DFT results

Compound; Symmetry; System; Functional; Remark; Result; lab value
Mo2N; R-3m; -; PBEsol+DMFT; -; Sommerfeld parameter γ 4.746 mJ/(mol K²); -
NbVMo6; Amm2, orthorhombic; -; r2SCAN; -; "convex hull distance ΔE_hull 15 meV atom⁻¹; cohesion energy 5.69 eV per atom; DOS at the Fermi level 0.48 per eV per atom; unenhanced Sommerfeld coefficient γ 8.96 mJ/(mol K²); volumetric mass density 9.59 g/cm3"; -
Ag4MnCl6F; F-43m; -; r2SCAN+U+rVV10; -; "convex hull distance ΔE_hull 193 meV atom⁻¹; DOS at the Fermi level 0.38 per eV per atom; unenhanced Sommerfeld coefficient γ 10.7 mJ/(mol K²); volumetric mass density 3.74 g/cm3"; -
NbWS3Se; R3m, rhombohedral; -; PBEsol+DMFT; -; Sommerfeld parameter γ 7.554 mJ/(mol K²); -
W2RuC; P63/mmc, hexagonal; -; PET-MAD, harmonic, on a structure that the potential relaxed and DFT didn't; -; "upper edge divided by lower edge of the lowest-frequency gap in the phonon spectrum computed with a machine-learning force field (1 without a gap) 2.29; ZPE (MLIP) 50.1 meV atom⁻¹; vibrational entropy at 298 K by a learned potential 102.0 J/(mol K)"; -
Li6Au5Cd; Immm, orthorhombic; -; r2SCAN; -; "convex hull distance ΔE_hull 4 meV atom⁻¹; cohesion energy 2.80 eV per atom; DOS at the Fermi level 0.25 per eV per atom; unenhanced Sommerfeld coefficient γ 7.1 mJ/(mol K²); volumetric mass density 10.42 g/cm3; energy of formation including the spin-orbit interaction -0.491 eV per atom"; -
MnPt3Al2; Imma, orthorhombic; -; r2SCAN; -; "convex hull distance ΔE_hull 38 meV atom⁻¹; cohesion energy 5.53 eV per atom; DOS at the Fermi level 0.30 per eV per atom; unenhanced Sommerfeld coefficient γ 4.26 mJ/(mol K²); volumetric mass density 13.3 g/cm3; energy of formation including the spin-orbit interaction -0.929 eV per atom"; -
Rb3ZnBr5; Pnma, orthorhombic; -; r2SCAN+rVV10; -; "CV at 50 K 144.0 J/(mol K); CV at 100 K 191.7 J/(mol K); CV at 200 K 214.2 J/(mol K); CV at 298 K 219.6 J/(mol K); CV at 600 K 223.2 J/(mol K); CV at 1000 K 224.1 J/(mol K)"; -
Zr4InGe; P4/mcc; -; r2SCAN; -; "convex hull distance ΔE_hull 61 meV atom⁻¹; cohesion energy 5.36 eV per atom; DOS at the Fermi level 0.77 per eV per atom; unenhanced Sommerfeld coefficient γ 10.92 mJ/(mol K²); volumetric mass density 7.12 g/cm3"; -
monoclinic β-molybdic anhydride (MoO3); -; -; r2SCAN; -; "vibrational contribution to the entropy at 50 K 4.8 J/(mol K); vibrational contribution to the entropy at 100 K 18.4 J/(mol K); vibrational contribution to the entropy at 200 K 48.8 J/(mol K); vibrational contribution to the entropy at 298 K 74.8 J/(mol K); vibrational contribution to the entropy at 600 K 132.4 J/(mol K); vibrational contribution to the entropy at 1000 K 180.0 J/(mol K)"; MoO3 (Pnma): standard entropy 18.68 cal/(mol K) (298 K)
V2TeSe3; Pm, monoclinic; -; r2SCAN+rVV10; -; "convex hull distance ΔE_hull 74 meV atom⁻¹; cohesion energy 4.18 eV per atom; DOS at the Fermi level 0.40 per eV per atom; unenhanced Sommerfeld coefficient γ 5.70 mJ/(mol K²); volumetric mass density 5.91 g/cm3; energy of formation including the spin-orbit interaction -0.769 eV per atom"; -
TiMo; Amm2, orthorhombic; -; r2SCAN; -; "convex hull distance ΔE_hull 43 meV atom⁻¹; cohesion energy 5.23 eV per atom; DOS at the Fermi level 0.95 per eV per atom; unenhanced Sommerfeld coefficient γ 4.46 mJ/(mol K²); volumetric mass density 7.50 g/cm3"; -
Co45Fe35Al10B10 metallic glass (at.%); -; -; r2SCAN; a learned potential made the glass; "phonon entropy at 300 K 3.18 k_B per atom; zero-point energy 44.1 meV atom⁻¹"; -
BaPd2InSb; P4/nmm, tetragonal; -; r2SCAN+rVV10; -; "convex hull distance ΔE_hull 115 meV atom⁻¹; cohesion energy 4.05 eV per atom; DOS at the Fermi level 0.35 per eV per atom; unenhanced Sommerfeld coefficient γ 4.05 mJ/(mol K²); volumetric mass density 8.01 g/cm3; energy of formation including the spin-orbit interaction -0.740 eV per atom"; -
Cr2GaC; R-3m; -; r2SCAN; -; "convex hull distance ΔE_hull 21 meV atom⁻¹; cohesion energy 4.44 eV per atom; DOS at the Fermi level 0.42 per eV per atom; unenhanced Sommerfeld coefficient γ 3.96 mJ/(mol K²); volumetric mass density 6.48 g/cm3"; "Cr2GaC (Cr2AlC type, P63/mmc): Sommerfeld coefficient 20.248 mJ/(mol K²) (specific heat); Cr2GaC (P63/mmc): density 6.81 g/cm³ (theoretical density from lattice parameters)"
Y2CSb; P63/mmc; -; r2SCAN; -; "convex hull distance ΔE_hull 128 meV atom⁻¹; cohesion energy 5.41 eV per atom; DOS at the Fermi level 0.28 per eV per atom; unenhanced Sommerfeld coefficient γ 2.64 mJ/(mol K²); volumetric mass density 5.84 g/cm3; energy of formation including the spin-orbit interaction -0.808 eV per atom"; -
Ta2Tc; I4/mmm, tetragonal; -; r2SCAN; -; "convex hull distance ΔE_hull 0.0 meV atom⁻¹; cohesion energy 7.84 eV per atom; DOS at the Fermi level 0.33 per eV per atom; unenhanced Sommerfeld coefficient γ 2.37 mJ/(mol K²); volumetric mass density 15.32 g/cm3; energy of formation including the spin-orbit interaction -0.455 eV per atom"; -
Au2Zn5; C2/c; -; r2SCAN; -; "convex hull distance ΔE_hull 26 meV atom⁻¹; cohesion energy 2.19 eV per atom; DOS at the Fermi level 0.29 per eV per atom; unenhanced Sommerfeld coefficient γ 4.83 mJ/(mol K²); volumetric mass density 10.55 g/cm3; energy of formation including the spin-orbit interaction -0.175 eV per atom"; -
MgPtTaO6; P42nm, tetragonal; -; r2SCAN; -; "convex hull distance ΔE_hull 78 meV atom⁻¹; cohesion energy 5.64 eV per atom; DOS at the Fermi level 0.27 per eV per atom; unenhanced Sommerfeld coefficient γ 5.67 mJ/(mol K²); volumetric mass density 8.21 g/cm3; energy of formation including the spin-orbit interaction -2.057 eV per atom"; -
Y5Ag; P4/mmm, tetragonal; -; r2SCAN; -; "convex hull distance ΔE_hull 49 meV atom⁻¹; cohesion energy 3.97 eV per atom; DOS at the Fermi level 0.97 per eV per atom; unenhanced Sommerfeld coefficient γ 13.68 mJ/(mol K²); volumetric mass density 5.04 g/cm3"; -
Zr3CoAs2; Pnma; -; r2SCAN; -; "convex hull distance ΔE_hull 38 meV atom⁻¹; cohesion energy 5.56 eV per atom; DOS at the Fermi level 0.53 per eV per atom; unenhanced Sommerfeld coefficient γ 7.50 mJ/(mol K²); volumetric mass density 7.43 g/cm3"; -
VGa; Cmcm, orthorhombic; -; PBEsol+DMFT; -; Sommerfeld parameter γ 3.728 mJ/(mol K²); -
Sc5Rh2Pt; I4/mcm, tetragonal; -; r2SCAN; -; "convex hull distance ΔE_hull 59 meV atom⁻¹; cohesion energy 5.47 eV per atom; DOS at the Fermi level 0.89 per eV per atom; unenhanced Sommerfeld coefficient γ 16.72 mJ/(mol K²); volumetric mass density 6.69 g/cm3; energy of formation including the spin-orbit interaction -0.877 eV per atom"; -
Pt2RhGa; Fmmm, orthorhombic; -; r2SCAN; -; "convex hull distance ΔE_hull 4 meV atom⁻¹; cohesion energy 5.35 eV per atom; DOS at the Fermi level 0.63 per eV per atom; unenhanced Sommerfeld coefficient γ 5.96 mJ/(mol K²); volumetric mass density 16 g/cm3; energy of formation including the spin-orbit interaction -0.424 eV per atom"; -
LaMnCo2; Pmmn; -; r2SCAN; -; "convex hull distance ΔE_hull 194 meV atom⁻¹; cohesion energy 4.09 eV per atom; DOS at the Fermi level 0.78 per eV per atom; unenhanced Sommerfeld coefficient γ 7.36 mJ/(mol K²); volumetric mass density 6.70 g/cm3"; -
AgAsSe3; Cmce, orthorhombic; -; PET-MAD, harmonic, at constant volume, on a structure that the potential relaxed and DFT didn't; -; harmonic phonon heat capacity at 298 K calculated with a machine-learned potential 120.0 J/(mol K); -
Na3BiO4; P2/c, monoclinic; -; a learned potential, harmonic, on a structure that the potential relaxed and DFT didn't; -; "upper edge divided by lower edge of the lowest-frequency gap in the phonon spectrum computed with a machine-learning force field (1 without a gap) 1; ZPE (MLIP) 54.8 meV atom⁻¹; vibrational entropy at 298 K by a learned potential 178.4 J/(mol K)"; -
FeGeO; Amm2, orthorhombic; -; r2SCAN; -; "convex hull distance ΔE_hull 300 meV atom⁻¹; cohesion energy 4.46 eV per atom; DOS at the Fermi level 0.27 per eV per atom; unenhanced Sommerfeld coefficient γ 1.95 mJ/(mol K²); volumetric mass density 6.09 g/cm3"; -
K2Sm2IrO7; R-3c, rhombohedral; -; r2SCAN; -; "vibrational contribution to the entropy at 50 K 26 J/(mol K); vibrational contribution to the entropy at 100 K 89 J/(mol K); vibrational contribution to the entropy at 200 K 203 J/(mol K); vibrational contribution to the entropy at 298 K 293 J/(mol K); vibrational contribution to the entropy at 600 K 480 J/(mol K); vibrational contribution to the entropy at 1000 K 628 J/(mol K)"; -
Ta4CrW3N4; I4mm, tetragonal; biaxially strained by +1.5% in the (001) plane; PBEsol+DMFT; doubtful: the k-mesh, or the interpolation on it, may be too coarse; Sommerfeld parameter γ 8.26 mJ/(mol K²); -
CoPdSi; P4/nmm, tetragonal; -; PBEsol+DMFT; -; Sommerfeld parameter γ 4.803 mJ/(mol K²); -
Ca6Al2Bi; Immm, orthorhombic; -; r2SCAN; -; "convex hull distance ΔE_hull 77 meV atom⁻¹; cohesion energy 2.82 eV per atom; DOS at the Fermi level 0.63 per eV per atom; unenhanced Sommerfeld coefficient γ 13.41 mJ/(mol K²); volumetric mass density 2.85 g/cm3; energy of formation including the spin-orbit interaction -0.368 eV per atom"; -